r2SCAN run on Mg₂AlB₆ (space group Pbam, No. 55) finished: Al 3p projected DOS at the Fermi level (states/eV per Al atom) = 0.062, B 2p projected DOS at the Fermi level (states/eV per B atom) = 0.16
r2SCAN+rVV10 run on LaI2 (space group I4/mmm) finished: La 5d projected DOS at the Fermi level (states/eV per La atom) = 0.94, La 4f projected DOS at the Fermi level (states/eV per La atom) = 0.089, I 5p projected DOS at the Fermi level (states/eV per I atom) = 0.029